DFT results

monoclinic SnGaSr<sub>2</sub>N [P2<sub>1</sub>/m]
functional: r2SCAN+rVV10
energy above the convex hull: 0.0 meV per atom
cohesion energy: 3.85 eV per atom
electronic density of states at the Fermi level N(E<sub>F</sub>): 0.06 per eV per atom
bare Sommerfeld coefficient: 0.65 mJ/(mol K²)
ρ: 4.96 g/cc
heat of formation with spin-orbit effects included: -0.819 eV per atom

Ba7PS5 [Cmcm]
functional: r2SCAN+rVV10
energy above the convex hull: 39 meV per atom
cohesion energy: 4.75 eV per atom
electronic density of states at the Fermi level N(E<sub>F</sub>): 0.25 per eV per atom
bare Sommerfeld coefficient: 7.5 mJ/(mol K²)
ρ: 4.31 g/cc

tetragonal MgCa<sub>2</sub> [P4/mmm]
functional: r²SCAN
energy above the convex hull: 13 meV per atom
cohesion energy: 2.01 eV per atom
electronic density of states at the Fermi level N(E<sub>F</sub>): 0.90 per eV per atom
bare Sommerfeld coefficient: 6.36 mJ/(mol K²)
ρ: 1.64 g/cc

tetragonal Zn<sub>2</sub>Au<sub>3</sub>Ti [P4/mmm]
functional: r²SCAN
energy above the convex hull: 18 meV per atom
cohesion energy: 3.31 eV per atom
electronic density of states at the Fermi level N(E<sub>F</sub>): 0.44 per eV per atom
bare Sommerfeld coefficient: 6.18 mJ/(mol K²)
ρ: 13.23 g/cc
heat of formation with spin-orbit effects included: -0.341 eV per atom

TiCuIn [P63/mmc]
functional: r²SCAN
energy above the convex hull: 58 meV per atom
cohesion energy: 3.81 eV per atom
electronic density of states at the Fermi level N(E<sub>F</sub>): 0.71 per eV per atom
bare Sommerfeld coefficient: 5.04 mJ/(mol K²)
ρ: 7.51 g/cc

monoclinic Co<sub>2</sub>Y<sub>3</sub>Ge<sub>4</sub> [C2/m]
functional: r²SCAN
energy above the convex hull: 19 meV per atom
cohesion energy: 4.87 eV per atom
electronic density of states at the Fermi level N(E<sub>F</sub>): 0.46 per eV per atom
bare Sommerfeld coefficient: 9.81 mJ/(mol K²)
ρ: 6.62 g/cc

MgRuSb [Pnma]
functional: r²SCAN
energy above the convex hull: 101 meV per atom
cohesion energy: 3.78 eV per atom
electronic density of states at the Fermi level N(E<sub>F</sub>): 0.50 per eV per atom
bare Sommerfeld coefficient: 3.51 mJ/(mol K²)
ρ: 7.15 g/cc
heat of formation with spin-orbit effects included: -0.260 eV per atom

orthorhombic Zn<sub>5</sub>Ag<sub>7</sub>Sc [Imm2]
functional: r²SCAN
energy above the convex hull: 27 meV per atom
cohesion energy: 2.52 eV per atom
electronic density of states at the Fermi level N(E<sub>F</sub>): 0.40 per eV per atom
bare Sommerfeld coefficient: 12.2 mJ/(mol K²)
ρ: 8.72 g/cc